r2SCAN meta-GGA predicts that Au2Bi (Fd-3m) has a cell volume V (Z = 8) of 522.7 Å³.

DFT (PBEsol) gives hexagonal Ti-Cu compound TiCu (P-6m2, no. 187) a cell volume V (Z = 1) of 27.63 Å³ and a volume per atom of 13.82 Å³.

Stillinger-Weber (force field) gives orthorhombic mercury zinc telluride (Hg4ZnTe5) (Imm2, no. 44) a cell volume V (20 atoms) of 651.1 Å³.

r²SCAN+D3(BJ) gives trigonal Cu3VO4 (copper(I) vanadate) (P-3m1, no. 164) a cell volume V (16 atoms) of 191.7 Å³.

AM05 gives cubic Mn1 S1 Te1 (F-43m, no. 216) a cell volume V (Z = 16) of 884.8 Å³ and a volume per atom of 18.43 Å³.

PET-OMat-S (machine-learned potential) gives cubic Al-Co compound Al3Co (Pm-3m, no. 221) a cell volume V of 54.34 Å³, a number of atoms in the cell of 4 and a volume per atom of 13.58 Å³.

r2SCAN meta-GGA gives tetragonal Al2 Ga2 Re3 Si4 Tc1 (P4mm, no. 99) a cell volume V of 161.9 Å³ and a number of atoms in the cell of 12.

SevenNet-l3i5 (machine-learned potential) gives monoclinic Cr1 Cs1 P2 S7 (C2, no. 5) a cell volume V of 608.4 Å³ and a number of formula units Z of 2.

r²SCAN+rVV10 gives 1T-TiSeS (P3m1) a cell volume V of 62.07 Å³, a number of atoms in the cell of 3 and a volume per atom of 20.69 Å³.

PET-OMat-S (machine-learned potential) gives Na4VO4 (I-4) a cell volume V (Z = 2) of 324.3 Å³ and a volume per atom of 18.02 Å³.

r2SCAN meta-GGA predicts that tetragonal hafnium nickel germanide (HfNi2Ge2) (I4/mmm, no. 139) has a cell volume V (10 atoms) of 144.4 Å³.

DFT (PBEsol) predicts that rhombohedral lead germanide (Pb3Ge7) (R3m, no. 160) has a cell volume V (hexagonal axes) of 813.4 Å³ and a number of formula units Z of 3.

r2SCAN meta-GGA gives trigonal iron germanide (Fe4Ge3) (P-3m1, no. 164) a cell volume V (7 atoms) of 102.4 Å³.

PBE0 predicts that chalcopyrite ZnGeP2 (I-42d) has a cell volume V of 321.0 Å³ and a number of formula units Z of 4.

DFT (PBEsol) gives KGaO2 (I-42d) a cell volume V (16 atoms) of 240.5 Å³.

MACE-MPA-0+D3(BJ) (machine-learned potential) predicts that MgGa2SnO6 (P-3m1) has a cell volume V of 122.2 Å³ and a number of formula units Z of 1.